Compound	Space group	Functional	Remark	Result
Pd5TlP	P4/mmm	r²SCAN	-	unit-cell volume 111.0 Å³; number of atoms in the cell 7
Y3Au2	P4/mbm	r²SCAN	-	unit-cell volume (Z = 2) 252.6 Å³
LiAg3O2	Ibam	r²SCAN	-	volume of the unit cell 335.5 Å³; number of formula units Z 4
W2CoIr3	R-3m	SevenNet-0 (machine-learned potential)	not the ground state	unit-cell volume (hexagonal axes, Z = 3) 268.2 Å³; volume per atom 14.90 Å³
InAl5As3Bi3	P3m1	MACE-MPA-0 (machine-learned potential)	-	volume of the conventional unit cell 350.1 Å³; number of atoms in the cell 12
triclinic magnesium pyrovanadate	-	r²SCAN	-	cell volume V 265.3 Å³; number of formula units Z 2
ZrTa2C	P63/mmc	r²SCAN	-	unit cell volume (Z = 2) 129.4 Å³; volume per atom 16.17 Å³
Hf4ZnBi2	I4/mmm	r2SCAN+rVV10	-	unit cell volume 335.0 Å³; number of atoms in the cell 14
Sr2YMnO5	Cmcm	r2SCAN+U	-	cell volume 543.6 Å³; number of atoms in the cell 36
Ti4MoAl3	I4/mmm	HSE	-	volume of the unit cell (Z = 2) 252.7 Å³
CuHfTaTe5	P21/c	r2SCAN+rVV10	-	cell volume V (32 atoms) 921.6 Å³; volume per atom 28.80 Å³
LaHTe	P-6m2	r²SCAN	-	volume of the unit cell (Z = 1) 69.33 Å³
In2Ga6Se7S	P3m1	r2SCAN+D3(BJ)	-	unit-cell volume 406.1 Å³; number of formula units Z 1
GaAs	P63/mmc	DFT-LDA	-	conventional cell volume (Z = 2) 73.39 Å³; volume per atom 18.35 Å³
SrNi2Te3O8Cl2	P21/c	r2SCAN+U+rVV10	-	unit cell volume (Z = 4) 1071 Å³
ZnCdAl2Br8	P1	rVV10	-	cell volume 366.2 Å³; number of formula units Z 1; volume per atom 30.51 Å³
ordered Cd0.8Hg0.2O	I4/m	SevenNet-0 (machine-learned potential)	-	cell volume 279.0 Å³; number of atoms in the cell 20; volume per atom 13.95 Å³
Al2Ni	I41/amd	r²SCAN	-	unit-cell volume (Z = 4) 166.7 Å³; volume per atom 13.90 Å³
Rb2NbSeCl5	I4mm	GGA-PBEsol	-	unit cell volume 509.6 Å³; number of atoms in the cell 18
Ag4Cu3AuSb4	I-42m	PET-MAD-S 1.6 (machine-learned potential)	-	unit cell volume (24 atoms) 468.9 Å³; volume per atom 19.54 Å³
TaSe3 (tantalum triselenide)	P21/m	r2SCAN+rVV10	-	volume of the conventional unit cell 349.6 Å³; number of atoms in the cell 16
FePt2Ni	Cmmm	EAM (force field)	-	volume of the unit cell (Z = 2) 101.8 Å³
Heusler Co2ZrSn	Fm-3m	r²SCAN	-	volume of the unit cell 245.4 Å³; number of atoms in the cell 16
KMnRhS3	R3m	r²SCAN	-	volume of the conventional unit cell (hexagonal axes) 364.3 Å³; number of formula units Z 3; volume per atom 20.24 Å³
VMo2C2	R-3m	r2SCAN+rVV10	-	cell volume V (hexagonal axes) 164.4 Å³; number of atoms in the cell 15; volume per atom 10.96 Å³
Ba2CuCoN2	Pbcm	r²SCAN	-	conventional cell volume 968.6 Å³; number of formula units Z 8; volume per atom 20.18 Å³
Li2Zn2Mo3O12	P-1	r2SCAN+U	-	cell volume V 514.5 Å³; number of formula units Z 2; volume per atom 13.54 Å³
RbAlS2	Ama2	r²SCAN	-	cell volume 508.1 Å³; number of formula units Z 4
PbMgOCl2	C2/m	r²SCAN	-	unit cell volume 405.2 Å³; number of atoms in the cell 20
IrTaO4	I41md	r²SCAN	-	cell volume V (Z = 4) 272.5 Å³
Li2HgSiSe4	Pmn21	GGA-PBEsol	-	volume of the conventional unit cell 380.1 Å³; number of formula units Z 2
α-manganese sulfide	Fm-3m	DFT-LDA	-	unit cell volume 110.6 Å³; number of formula units Z 4